DFT results

Compound	Symmetry	System	Method	Remark	Result
orthorhombic Ag3NbSe2S2	No. 35	Nb on the Ag site, Wyckoff position 2a (0, 0, 0)	r2SCAN+rVV10 with HSE06 band edges	further charges may be stable	unpaired electrons (charge +1) 1; unpaired electrons (charge 0) 0.00; unpaired electrons (charge -1) 1
orthorhombic lanthanum magnesium zinc telluride (La2MgZnTe5)	No. 36	La vacancy, Wyckoff position 4a (0, 0.11, 0)	r2SCAN+rVV10 with HSE06 band edges	further charges may be stable	unpaired electrons (charge +1) 0.00; unpaired electrons (charge -1) 0.00; unpaired electrons (charge -2) 1; unpaired electrons (charge -3) 0.00